wurtzite GaN (space group P63mc), In on Ga's site next to interstitial N; DFT-r2SCAN; association energy (positive if bound) for (In_Ga–Nᵢ)⁺² from In_Ga⁰ + Nᵢ⁺²: -0.13 eV; association energy (positive if bound) for (In_Ga–Nᵢ)⁺¹ from In_Ga⁰ + Nᵢ⁺¹: -0.24 eV; association energy (positive if bound) for (In_Ga–Nᵢ)⁰ from In_Ga⁰ + Nᵢ⁰: -0.19 eV
m-hafnium(IV) oxide, Ca_Hf–Y_Hf; DFT-HSE06 (remark: the host may rearrange around Ca_Hf–Y_Hf(0); the host may rearrange around Ca_Hf(0)); association energy (positive if bound) for neutral defects: 0.80 eV
monoclinic ZrO2 (space group P21/c), vacancy of O next to a vacancy of O; DFT-r2SCAN; association energy (positive if bound) for (Vac_O–Vac_O)⁺⁴ from Vac_O⁺² + Vac_O⁺²: -0.75 eV; association energy (positive if bound) for (Vac_O–Vac_O)⁺³ from Vac_O⁺¹ + Vac_O⁺²: -0.34 eV; association energy (positive if bound) for (Vac_O–Vac_O)⁺² from Vac_O⁺¹ + Vac_O⁺¹: -0.21 eV; association energy (positive if bound) for (Vac_O–Vac_O)⁺¹ from Vac_O⁰ + Vac_O⁺¹: 0.09 eV; association energy (positive if bound) for (Vac_O–Vac_O)⁰ from Vac_O⁰ + Vac_O⁰: 0.06 eV; association energy (positive if bound) for (Vac_O–Vac_O)⁻¹ from Vac_O⁻¹ + Vac_O⁰: 0.25 eV
α-aluminum(III) oxide (space group R3̄c), Ca_Al–Cuᵢ; DFT-HSE06 (remark: Ca_Al–Cu_i(+3) may not be converged); association energy (positive if bound) for (Ca_Al–Cuᵢ)⁺³ from Ca_Al⁰ + Cuᵢ⁺³: 0.66 eV
β-trisilicon tetranitride, P_Si–Hᵢ; DFT-HSE06 (remark: some electrons of P_Si–H_i(-4) may be the host's own; P_Si–H_i(-4) may not be converged; some electrons of P_Si(-3) may be the host's own); association energy (positive if bound) for (P_Si–Hᵢ)⁻⁴ from P_Si⁻³ + Hᵢ⁻¹: 0.14 eV
zinc-blende GaAs (space group F-43m), In on Ga's site next to a vacancy of As; DFT-HSE06 (remark: v_As can rearrange into a lower defect); association energy (positive if bound) for Fermi energy at the valence band edge: 0.48 eV; association energy (positive if bound) for Fermi energy at mid-gap: 0.62 eV; association energy (positive if bound) for Fermi energy at the conduction band edge: 0.55 eV; association energy (positive if bound) for neutral defects: 0.73 eV